First-principles data

We ran HSE06 hybrid DFT on Be2 Cu1 In1 Se4 (I-42m, no. 121) and found that its unit cell volume is 331.4 Å³, its number of atoms in the cell is 16 and its volume per atom is 20.71 Å³.
When SnNb3O6 (P63/mcm) is calculated with r2SCAN meta-GGA, the unit cell volume (20 atoms) is 280.0 Å³ and the volume per atom is 14.00 Å³.